Calculations on trigonal LuF₃ (P3̄m1, #164) with DFT-LDA yield a volume of the unit cell (4 atoms) of 52.58 Å³ and a volume per atom of 13.15 Å³. With SevenNet-0 (machine-learned potential), we obtain for cubic V₃Ru (Fm3̄m, #225) a volume of the unit cell (16 atoms) of 214.9 Å³. With DFT-LDA, we obtain for face-centered cubic Al a volume of the unit cell of 62.50 Å³, a number of atoms in the cell of 4 and a volume per atom of 15.63 Å³. Calculations on cubic SrTiO₃ (Pm3̄m, #221) with GGA-PBE yield a volume of the unit cell of 61.19 Å³ and a number of formula units Z of 1. Calculations on orthorhombic TiGeO₄ (Cmmm, #65) with GGA-PBE yield a volume of the unit cell of 123.1 Å³ and a number of formula units Z of 2. Calculations on cubic Mg₂ZnPd (Fm3̄m, #225) with GGA-PBE yield a volume of the unit cell of 269.5 Å³ and a number of atoms in the cell of 16. With rigid-ion Morse (force field), we obtain for monoclinic MgSiO₃ (C2/m, #12) a volume of the unit cell (20 atoms) of 190.0 Å³. With PET-OMAD-S (machine-learned potential), we obtain for tetragonal SrGaSn₃ (I4mm, #107) (remark: doubtful: this method may have relaxed the cell to another structure than the given one) a volume of the unit cell (Z = 2) of 279.1 Å³ and a volume per atom of 27.91 Å³. With GGA-PBEsol, we obtain for tetragonal Sc₃Al₂N₅ (I4/mmm, #139) a volume of the unit cell of 204.2 Å³, a number of formula units Z of 2 and a volume per atom of 10.21 Å³. Calculations on monoclinic Ag₂CuO₃ (C2/c, #15) with GGA-PBEsol yield a volume of the unit cell of 312.1 Å³ and a number of formula units Z of 4. With r²SCAN+U+rVV10, we obtain for monoclinic Na₂Mn₂(C₂O₄)₃·2H₂O (P2₁/c, #14) a volume of the unit cell of 640.6 Å³ and a number of atoms in the cell of 56. Calculations on orthorhombic Sr₂ZnBi₂ (Ibam, #72) with GGA-PBE yield a volume of the unit cell of 687.8 Å³ and a number of formula units Z of 4. With GGA-PBE, we obtain for rhombohedral CuZnSn₂O₆ (R3, #146) a volume of the unit cell (hexagonal axes, 30 atoms) of 350.8 Å³ and a volume per atom of 11.69 Å³. With r²SCAN, we obtain for orthorhombic Y₂O₃ (Pbcn, #60) a volume of the unit cell of 281.8 Å³ and a number of atoms in the cell of 20. With GGA-PBE, we obtain for LiBiS2 (R-3m) a volume of the unit cell (hexagonal axes) of 261.1 Å³ and a number of formula units Z of 3. Calculations on tetragonal Ta₂S (P4/nmm, #129) with r²SCAN+rVV10 yield a volume of the unit cell of 101.4 Å³ and a number of atoms in the cell of 6. Calculations on orthorhombic IrSeBr (Pmmn, #59) with r²SCAN+rVV10 yield a volume of the unit cell (6 atoms) of 140.2 Å³ and a volume per atom of 23.36 Å³. Calculations on ZrSi4CGe4 (Imm2) with MACE-MPA-0 (machine-learned potential) yield a volume of the unit cell (20 atoms) of 402.9 Å³. Calculations on trigonal Au₂Zr₅N₄ (P3̄m1, #164) with r²SCAN yield a volume of the unit cell of 157.0 Å³, a number of formula units Z of 1 and a volume per atom of 14.27 Å³. Calculations on monoclinic Nb₁₀C₇ (C2/m, #12) with r²SCAN yield a volume of the unit cell (34 atoms) of 442.3 Å³. With r²SCAN, we obtain for cubic Tb₄Sb₃ (I4̄3d, #220) a volume of the unit cell of 782.3 Å³ and a number of formula units Z of 4. Calculations on cubic CsVCl₆ (F4̄3m, #216) with MS-B86bl yield a volume of the unit cell of 1369 Å³, a number of atoms in the cell of 32 and a volume per atom of 42.78 Å³. With HSE, we obtain for CsNa2TaSe4 (I-42m) a volume of the unit cell (Z = 2) of 539.9 Å³. Calculations on Hf6ScGaN (P3m1) with PET-OMat-S (machine-learned potential) yield a volume of the unit cell (Z = 1) of 175.4 Å³.